Ba2Fe2As4O11 (I4/mcm) by r²SCAN+U => theoretical minimum direct energy gap 2.93 eV
Gd11Y5O24 (C2) by hybrid DFT (HSE06) => theoretical minimum direct energy gap 5.32 eV